Q: What does DFT (r2SCAN) give for Bi2Zr9N6 (P-62m)?
A: The shear modulus is 79 GPa and the Young's modulus is 203 GPa.